Computed values

compound & symmetry & case & method & wave-like tunneling fraction of the lattice thermal conductivity at 300 K from the Boltzmann transport equation in r2SCAN with the mass of one element altered [%] & r2SCAN BTE 4ph share of heat-carrying phonon scattering at T = 300 K with mass substitution on one element [%] & phonon MFP at 50% κL accumulation at 300 K from the r2SCAN BTE with the atomic mass of one element modified [nm] & lattice thermal conductivity along the a axis at 300 K from the Boltzmann transport equation in r2SCAN with the atomic mass of one element changed [W/(m·K)] & phonon thermal conductivity along the b axis at T = 300 K from r²SCAN Boltzmann transport calculations with the mass of one atomic species modified [W/(m·K)] & c-axis lattice thermal conductivity at 300 K from the Boltzmann transport equation in r2SCAN with the atomic mass of one element altered [W/(m·K)] \\
\hline
KWSbO6 & Ima2 & temperature: 300, mass of: K, mass: 204.4 & Boltzmann equation in r2SCAN, with K's mass set to 204.4 & 19.23 & 9.0 & 3.9 & 2.18 & 1.86 & 1.60 \\